First-principles data

crystal & space group & theory & result \\
\hline
CaW$_{3}$O$_{9}$ (calcium tungsten oxide) & Cmcm, #63 & r2SCAN & volume of the unit cell 723.8 Å³; number of atoms in the cell 52 \\
InGa$_{2}$As$_{3}$ (indium gallium arsenide) & P6$_{3}$mc, #186 & GFN1-xTB (tight binding) & volume of the unit cell (Z = 2) 294.6 Å³ \\
AgCOBr & Pmn21 & HSE06+D3 & volume of the unit cell 188.3 Å³; number of formula units Z 2 \\
TlBiS$_{2}$ (thallium bismuth sulfide) & R$\bar{3}$m, #166 & r2SCAN & volume of the unit cell (hexagonal axes, 12 atoms) 327.8 Å³ \\
GeMoO$_{4}$ & P2$_{1}$/c, #14 & r2SCAN & volume of the unit cell (Z = 4) 243.4 Å³ \\
Ti-W-Co-Cu compound TiWCoCu & Pmmm, #47 & MACE-MPA-0 (machine-learned potential) & volume of the unit cell (Z = 1) 53.92 Å³ \\
Os$_{4}$AlSi$_{3}$ (osmium aluminum silicide) & P4/mmm, #123 & r2SCAN & volume of the unit cell 102.5 Å³; number of formula units Z 1; volume per atom 12.81 Å³ \\
Sc$_{4}$SeS$_{3}$ & Cmmm, #65 & r2SCAN & volume of the unit cell 293.8 Å³; number of formula units Z 2 \\